B3LYP predicts that purple tungsten oxide [P2/m] has a cell volume (67 atoms) of 895.8 Å³. DFT (r2SCAN) predicts that LiLuGeO4 [Cmcm] has a cell volume of 335.7 Å³ and a number of atoms in the cell of 28. DFT (r2SCAN) predicts that Os4Ir [R3m] has a cell volume (hexagonal axes, 30 atoms) of 421.5 Å³. DFT (PBEsol) gives Fe4Co6MnPdNi4 [Fmmm] a cell volume of 705.8 Å³ and a number of formula units Z of 4. DFT (PBEsol) predicts that Ga5N2P2Sb [R3m] has a cell volume (hexagonal axes, Z = 3) of 535.9 Å³ and a volume per atom of 17.86 Å³. vdW-DF3-opt2 predicts that Sc8Bi3SbS4 [Fmm2] has a cell volume of 1402 Å³ and a number of atoms in the cell of 64. MACE-MPA-0+D3(BJ) (machine-learned potential) predicts that Mg4TiSiO8 [F-43m] has a cell volume of 564.4 Å³ and a number of formula units Z of 4. DFT (PBE) predicts that In3GaN2As2 [R3m] has a cell volume (hexagonal axes) of 1008 Å³ and a number of formula units Z of 6. SevenNet-l3i5 (machine-learned potential) gives La2V2C3 [C2/m] a cell volume of 227.0 Å³ and a number of formula units Z of 2. r²SCAN+rVV10 gives Al2SbAsO8 [P2] a cell volume of 112.2 Å³, a number of atoms in the cell of 12 and a volume per atom of 9.350 Å³. EAM (force field) gives AgAl5 [P4/mmm] a cell volume (Z = 1) of 99.81 Å³ and a volume per atom of 16.63 Å³. MACE-MPA-0 (machine-learned potential) predicts that Ba3ZrTiSnO9 [Amm2] has a cell volume (Z = 2) of 431.8 Å³.